Al₂SiTe (space group I4̄2d, no. 122) by r2SCAN+rVV10 => structural energy difference, α-NaFeO₂-type minus given structure 219 meV per atom